{"compound": "Ti₃Zn₂O₈", "space_group": "P-4", "method": "r²SCAN", "magnetic moment [Bohr magnetons per atom]": 0.00}
{"compound": "NaSi2N3", "space_group": "P31", "method": "HSEsol", "magnetic moment [Bohr magnetons per atom]": 0.00}